Simulation summary

1. CsO₆Te₂Tl₃ in P2₁: r2SCAN+rVV10 total magnetic moment 0.00 μB/formula unit
2. aragonite-type europous carbonate: r²SCAN (remark: the magnetic order is undecided) total spin moment 7.0 μB/formula unit
3. CaIr₃P₂ in Imma: r²SCAN magnetic moment 0.00 μB per formula unit
4. Hf2Te3 in P63/mmc: rev-vdW-DF2 magnetic moment 0.00 μB/formula unit
5. MgO₆W₂ in Pmn2₁: r2SCAN+U+rVV10 magnetic moment per formula unit 0.00 μB
6. Cs₃I₂MgNaSe₂ in I4̄m2: r2SCAN+rVV10 magnetic moment per formula unit 0.00 μB
7. Al₂Ni₃V in P4/mmm: r²SCAN net magnetic moment 0.00 μB per formula unit
8. BeMnO₂ in Pna2₁: r2SCAN+U net magnetic moment per f.u. 0.00 μ_B
9. Fe₃Ge₅La₂ in Ibam: GGA-PBE (remark: another spin order may be lower) total spin moment 3.49 μB/formula unit
10. B₂Fe₄MnP in I4/mcm: MS2 net magnetic moment per f.u. 9.11 μ_B
11. rubidium diuranate (Rb₂U₂O₇) in P2₁/c: r²SCAN total magnetic moment 0.00 μB/formula unit
12. LiTe₂Ti in P3̄m1: revTPSS net magnetic moment 0.84 μB/formula unit
13. Mn₂O₈PbSb₃ in Ama2: r²SCAN net magnetic moment per f.u. 0.00 μ_B
14. NaPtS₃U in Cmcm: r²SCAN net moment per formula unit 0.00 μB
15. LaO₆SbSr₂ in P2₁/c: HSE06 total spin moment per formula unit 0.00 μB
16. Bi₃Br₄O₄Tl in Amm2: vdW-DF3-opt2 total spin moment per formula unit 0.00 μB
17. NiPt₃ in Pnma: r²SCAN net moment per formula unit 1.95 μB
18. MnRu₂Sn in Fm3̄m: r²SCAN magnetic moment 0.00 μB/formula unit
19. OsSBr7 in P1: r2SCAN+rVV10 net moment per formula unit 0.00 μB
20. NbO₈Sr₄V in Cmmm: r2SCAN+U total spin moment per formula unit 0.00 μB
21. lithium metagermanate (Li₂GeO₃) in Cmc2₁: r2SCANh total spin moment per formula unit 0.00 μB
22. BeNTi₃ in Cmcm: r²SCAN net moment per formula unit 0.00 μB
23. Co₄GaSn₃ in Pmmm: r²SCAN (remark: another spin order may be lower) magnetic moment per formula unit 3.40 μB
24. Ba₃HfS₅ in I4/mcm: r2SCAN+rVV10 magnetic moment 0.00 μB/formula unit
25. Co₃Ru in Pm3̄m: GGA-PBE net magnetic moment 3.60 μB/formula unit
26. Li2PtAl in F-43m: r²SCAN magnetic moment 0.00 μB/formula unit
27. IrPRu in F4̄3m: r²SCAN net moment per formula unit 0.00 μB
28. B₃FeTa in Cmcm: r²SCAN total magnetic moment 0.00 μB/formula unit
29. AgCuSiTe₃ in Cc: r2SCANh magnetic moment 0.00 μB per formula unit
30. Hf₃Sn₃Ti₂ in P6₃/mcm: r²SCAN net moment 0.00 μB/formula unit
31. AlGaSb₂ in P4̄m2: HSEsol magnetic moment 0.00 μB/formula unit
32. Ag2PbBeS4 in I-4: r2SCAN+rVV10 net magnetic moment 0.00 μB per formula unit